Hf5Fe4Pd [P4/mmm] was studied in r2SCAN, where its total magnetic moment per atom equals 0.00 μB per atom. CoNiIr2 [Cm] was studied in r2SCAN, where its total magnetic moment per atom equals 0.00 μB per atom. CaSO4 [P-3] was studied in r2SCAN, where its total magnetic moment per atom equals 0.00 μB per atom. tetragonal arsenic(V) oxide was studied in r2SCAN, where its total magnetic moment per atom equals 0.00 μB per atom.